Calculated properties

Formula, Symmetry, Functional, Result
Mo2TaW, Cmm2, MACE-MPA-0 (machine-learned potential), unit cell volume 131.4 Å³; number of formula units Z 2
In2O6RuSr, P-3m1, r²SCAN, unit cell volume 121.1 Å³; number of atoms in the cell 10
BrCd2I11Pb4, Pm, r²SCAN+rVV10, unit cell volume 708.2 Å³; number of atoms in the cell 18; volume per atom 39.34 Å³
Pt4Ru5, I4/mmm, r²SCAN, unit cell volume 256.7 Å³; number of atoms in the cell 18
LaP2, Fm-3m, MACE-MPA-0 (machine-learned potential), unit cell volume 307.5 Å³; number of atoms in the cell 12
Cr2N3W, P6_3/mmc, r²SCAN, unit cell volume 112.8 Å³; number of atoms in the cell 12; volume per atom 9.400 Å³
ordered YSb0.25P0.75, Pm-3m, PET-OMAD-S (machine-learned potential), unit cell volume 190.3 Å³; number of atoms in the cell 8; volume per atom 23.79 Å³
B4CCl6O, R3m, LDA, unit cell volume (hexagonal axes) 696.1 Å³; number of atoms in the cell 36
KRbMg2Ag2Te4, C222, SCAN, unit cell volume (20 atoms) 622.7 Å³
η-AuSn4, Ccce, PET-OMat-S (machine-learned potential), unit cell volume 528.8 Å³; number of atoms in the cell 20; volume per atom 26.44 Å³
Ca2SSe3TeZn3, Cm, HSE, unit cell volume 519.7 Å³; number of atoms in the cell 20
CaGeNaTl, F-43m, r²SCAN, unit cell volume 400.2 Å³; number of formula units Z 4
HgRhTl3, C2/m, r²SCAN+rVV10, unit cell volume 473.6 Å³; number of atoms in the cell 20
Al4GeO10Zr, Amm2, GGA-PBEsol, unit cell volume (Z = 2) 339.4 Å³
CuNiSiSr, P6_3mc, MACE-MPA-0 (machine-learned potential), unit cell volume 155.4 Å³; number of atoms in the cell 8; volume per atom 19.42 Å³
Ca4GeSe5, I4, LDA, unit cell volume 479.7 Å³; number of formula units Z 2
monoclinic LaO4V, -, GGA-PBEsol, unit cell volume (Z = 4) 326.9 Å³; volume per atom 13.62 Å³
OsTa2W, Fm-3m, r²SCAN, unit cell volume 260.6 Å³; number of formula units Z 4; volume per atom 16.29 Å³
CaPbTeS, P4/mmm, r²SCAN, unit cell volume 119.1 Å³; number of formula units Z 1
IrRh6Cd, P4/mmm, GGA-PBEsol, unit cell volume (8 atoms) 113.2 Å³
BeCOSi, Pmm2, GGA-PBEsol, unit cell volume (4 atoms) 35.73 Å³
MnOs2Sc2Sn, P-3m1, MACE-MPA-0 (machine-learned potential), unit cell volume 100.4 Å³; number of atoms in the cell 6
CO2, P6_222, PBE+D3, unit cell volume 73.58 Å³; number of atoms in the cell 9
BaHf2O6Sr, R3m, MACE-MPA-0+D3(BJ) (machine-learned potential), unit cell volume (hexagonal axes) 429.3 Å³; number of formula units Z 3; volume per atom 14.31 Å³